Simulation summary

crystal; symmetry; method; result
Sc8Zr2ZnHg; I4/mmm; r2SCAN+SOC; "unit cell volume 552.4 Å³; number of atoms in the cell 24"
CaScSi; P4/nmm; MACE-MPA-0 (machine-learned potential); "unit cell volume (6 atoms) 145.4 Å³; volume per atom 24.23 Å³"
Cd3SeTe2; I-4m2; DFT-PBEsol; unit cell volume (12 atoms) 385.7 Å³
lanthanum sesquitelluride; Fddd; PET-OMat-S (machine-learned potential); "unit cell volume 3356 Å³; number of atoms in the cell 80"
Cs3NiO2; P4_2/mnm; SevenNet-0 (machine-learned potential); "unit cell volume 356.3 Å³; number of formula units Z 2"
LaFePoO6; P-31c; r2SCAN+U; "unit cell volume 258.1 Å³; number of formula units Z 2"
La4HfTi2O12; R-3; DFT-PBEsol; "unit cell volume (hexagonal axes, Z = 3) 713.4 Å³; volume per atom 12.52 Å³"
indium metal; I4/mmm; PBE+D3; "unit cell volume 52.62 Å³; number of atoms in the cell 2; volume per atom 26.31 Å³"
Mg3CdZn2Te6; P3m1; MACE-MPA-0+D3(BJ) (machine-learned potential); "unit cell volume 384.0 Å³; number of formula units Z 1; volume per atom 32.00 Å³"
Ta2Ti3NbMo10; Amm2; MACE-MPA-0 (machine-learned potential); "unit cell volume 519.1 Å³; number of formula units Z 2"
Ni2BiS; Pmma; DFT (r2SCAN); unit cell volume (Z = 2) 146.2 Å³
BaCaZr2O6; Amm2; DFT-PBEsol; "unit cell volume 286.5 Å³; number of atoms in the cell 20; volume per atom 14.32 Å³"
Zn2PdNi; P4/mmm; HISS; "unit cell volume 51.75 Å³; number of formula units Z 1"
bismuth monosulfide; Cm; r2SCAN+rVV10; unit cell volume (8 atoms) 219.4 Å³
Sr2MgAu4Ga3; P-4m2; DFT (r2SCAN); "unit cell volume (10 atoms) 218.7 Å³; volume per atom 21.87 Å³"
Sc6SnGeS4; C2/m; SevenNet-0 (machine-learned potential); unit cell volume (24 atoms) 472.9 Å³
Mg3IrCu2; P-3m1; SevenNet-l3i5 (machine-learned potential); unit cell volume (Z = 2) 184.1 Å³
IrCu4; Immm; DFT-PBEsol; "unit cell volume 120.5 Å³; number of formula units Z 2"
Pt3In5; I4/mmm; DFT (r2SCAN); "unit cell volume 666.9 Å³; number of formula units Z 4"
AgPbTeF; P4/nmm; DFT (r2SCAN); "unit cell volume 181.4 Å³; number of formula units Z 2"
CsMnFeCl6; P-31m; DFT-PBEsol; unit cell volume (Z = 2) 530.0 Å³
BaMn2GeTe; I4mm; r2SCAN+rVV10; "unit cell volume 256.6 Å³; number of atoms in the cell 10"
InAl4PSb4; I-4; DFT-PBEsol; "unit cell volume (20 atoms) 561.8 Å³; volume per atom 28.09 Å³"
ScGaO3; R3c; SevenNet-l3i5 (machine-learned potential); "unit cell volume (hexagonal axes, Z = 6) 329.9 Å³; volume per atom 11.00 Å³"
Cd3ZnSe2S2; Pmm2; Stillinger-Weber (force field); "unit cell volume 199.4 Å³; number of atoms in the cell 8"
Lu4O5; C2; DFT (r2SCAN); unit cell volume (Z = 8) 1112 Å³
CoRh8; I4/mmm; DFT (r2SCAN); "unit cell volume (18 atoms) 242.8 Å³; volume per atom 13.49 Å³"
Ni2BiSbAs2; P2_1; PET-OMat-S (machine-learned potential); unit cell volume (Z = 2) 228.5 Å³
BaPbZnO2Br2; Cm; r2SCAN+rVV10; "unit cell volume 318.7 Å³; number of formula units Z 2"
Cu2AlGa3O8; R-3m; hybrid DFT (HSE06); "unit cell volume (hexagonal axes) 424.6 Å³; number of formula units Z 3"
calcium metatantalate; P4/mmm; SevenNet-l3i5 (machine-learned potential); unit cell volume (Z = 1) 123.9 Å³
AgAlS2; P3m1; HSEsol; "unit cell volume 71.40 Å³; number of atoms in the cell 4"